Calculated properties

crystal & space group & theory & result \\
\hline
orthorhombic Ga2In2PAs3 & Pmm2 & PET-OMAD-S (machine-learned potential) & conventional cell volume (8 atoms) 197.6 Å³ \\
monoclinic Nb2Se5 & C2/m & r2SCAN & conventional cell volume 3138 Å³; number of formula units Z 16 \\
diamond cubic silicon & Fd-3m & GFN1-xTB (tight binding) & unit cell volume (8 atoms) 175.9 Å³ \\
tetragonal TaKAs2 & I-42d & r2SCAN & unit cell volume (Z = 4) 539.1 Å³ \\